r2SCAN meta-GGA predicts that Ca2 Ni1 Rh1 Sb2 [Ibam, no. 72] has a Ca 3d contribution to N(EF) in states per eV per Ca atom of 0.31, a Ni 3d contribution to N(EF) in states per eV per Ni atom of 0.73, a Rh 4d contribution to N(EF) in states per eV per Rh atom of 0.77, a Sb 5s contribution to N(EF) in states per eV per Sb atom of 0.021 and a Sb 5p contribution to N(EF) in states per eV per Sb atom of 0.48.
PBE0 gives Hg4 Mg1 S4 Te1 [I-4m2, no. 119] a calculated energy band gap of 0.9 eV.
r²SCAN+rVV10 gives A15 Zr3Au(221) [Pm-3n, no. 223] a work function of 3.6 eV.
r2SCAN meta-GGA predicts that La3CoIn3Si2 [P-62m] has a Vzz at the Si nucleus of -4.59 ×10²¹ V/m² and a η of the EFG at Si of 0.00.
r2SCAN meta-GGA predicts that O1 Sc2 Ti1 Zr1 [P4/mmm, no. 123] has a plasma energy ħω_p of 2.08 eV, an rms Fermi velocity ⟨v_F²⟩^(1/2) of 1.90 ×10⁵ m/s, an interconnect figure of merit ρλ of 25.4 ×10⁻¹⁶ Ω m², a smallest principal plasma frequency of 1.84 eV, a plasma frequency along the direction where it is highest of 2.49 eV and a resistivity–mean free path product along the best axis of 20.5 ×10⁻¹⁶ Ω m².
r2SCAN meta-GGA gives Sn1 Sr1 [Cmcm, no. 63] a bulk resistivity at room temperature of 46 micro-ohm cm.
r²SCAN with spin–orbit coupling gives holes in In2GeSe [I-42d] (remark: The undoped crystal's own electrons and holes change the coefficient by 10 μV/K or more up to 10¹⁸ per cm³ at 300 K, up to 10¹⁹ at 600 K and up to 10²⁰ at 900 K, and the second set's often at heavier doping and lower temperature too. Those values, of which some even have their sign reversed, hang on the gap, and on giving electrons and holes the same relaxation time. r2SCAN usually makes a gap too narrow. HSE06 gives these bands a gap of 0.43 eV) a thermopower at 600 K for a doping level of 1e+18 cm⁻³ of -81 uV/K, a thermopower at 600 K for a doping level of 1e+19 cm⁻³ of 287 uV/K, a thermopower at 600 K for a doping level of 1e+20 cm⁻³ of 277 uV/K and a thermopower at 600 K for a doping level of 1e+21 cm⁻³ of 114 uV/K.
DFT (PBEsol) gives CdZn4S4Se [I-4m2] a calculated lowest direct bandgap of 1.520 eV.